Calculations on Cs4MgCdSn2 (space group C2/m) (C2/m order with 33% unlike pairs) with PBEsol+D3(BJ) (remark: doubtful: it includes the strain energy of another functional's geometry) yield an energy relative to the C2/m order with 100% unlike pairs of 1.491 meV/atom.